Computed values

Calculations on Hf2TiN3 in I4/mmm (temperature: 3500, phases: both) with r2SCAN meta-GGA yield an enthalpy of fusion at 3500 K from ab initio molecular dynamics of 349.8 kJ/mol, a first-principles MD volume change ΔV/V_cryst on going from the crystalline to the molten state at 3500 K of 25.6 %, a ρ_melt at T = 3500 K from ab initio MD of 7.95 g/cm³, a N(E_F) (liquid, 3500 K, AIMD) of 0.46 per eV and atom and a mean atomic volume of the crystalline phase from first-principles MD at 3500 K of 12.38 Å³/atom.